First-principles data

r²SCAN run on trigonal Li₇Pt₂Ag₉Sn₆ (space group #156) finished: volume of the unit cell (Z = 1) = 436.8 Å³
HSE run on monoclinic CuAgCdGeS₂Te₂ (space group #5) finished: volume of the unit cell = 413.1 Å³, number of formula units Z = 2
r²SCAN run on AlB2-type niobium diboride finished: volume of the unit cell = 27.72 Å³, number of atoms in the cell = 3
mBEEF run on zincblende zinc(II) selenide (space group #216) finished: volume of the unit cell = 187.8 Å³, number of atoms in the cell = 8, volume per atom = 23.48 Å³